We ran r²SCAN on Fe4Sb5Te3 (P1) (no spin) and found that its V/N is 20.4 A^3/atom. We ran r²SCAN on KHf2(PO4)3 (R-3c) (at 300 K) and found that its κ_lat (a axis) is 1.3 W/mK, its lattice thermal conductivity along the b axis is 1.3 W/mK and its κ_lat (c axis) is 1.1 W/mK. We ran r²SCAN on Ba2PtH6 (Cmce) and found that its computed minimum direct band gap is 2.13 eV and its computed SOC-corrected band gap is 2.02 eV. When Co on Zr's site in ZrOTe (P4/nmm) is calculated with r²SCAN+rVV10 with HSE06 band edges, the acceptor level (0/-) above E_v is 0.35 eV and the acceptor level (0/-) below E_c is 0.94 eV. We ran r²SCAN+U shifted to the HSE06 gap on Ba2CaCoV2F14 (C2/c) and found that its n at 589 nm along the indicatrix axis 26° from the crystallographic c axis is 1.54, its b-axis refractive index at 589 nm is 1.55 and its index of refraction at 589 nm along a principal axis tilted 28° from a is 1.56. We ran HSE on CaLa(O2)2F (Cmcm) and found that its computed minimum direct band gap is 5.13 eV. When amorphous Si58H17N15O10 at 2.235 g/cm³ is calculated with r²SCAN+rVV10 (remark: a learned potential made the glass), the harmonic specific heat at 500 K is 0.983 J/g·K and the harmonic specific heat at 600 K is 1.04 J/g·K. When PH4Cl (P4/nmm) is calculated with HSE, the computed minimum direct band gap is 5.80 eV and the computed SOC-corrected band gap is 5.78 eV.